First-principles data

Cr6NiRh5 [Immm] / r²SCAN / Cr 3d PDOS per atom integrated over occupied states 4.9 / DOS-weighted average of E − E_F over occupied Cr 3d states -1.97 eV / Ni 3d PDOS per atom integrated over occupied states 8.8 / DOS-weighted average of E − E_F over occupied Ni 3d states -1.94 eV / Rh 4d PDOS per atom integrated over occupied states 8.3 / DOS-weighted average of E − E_F over occupied Rh 4d states -2.87 eV
monoclinic K₂Tl₂Te₂Se [C2/m] / r2SCAN+rVV10 / K 3p PDOS per atom integrated over occupied states 6.0 / DOS-weighted average of E − E_F over occupied K 3p states -14.38 eV / Tl 6s PDOS per atom integrated over occupied states 1.6 / DOS-weighted average of E − E_F over occupied Tl 6s states -5.65 eV / Tl 6p PDOS per atom integrated over occupied states 1.4 / Te 5s PDOS per atom integrated over occupied states 1.8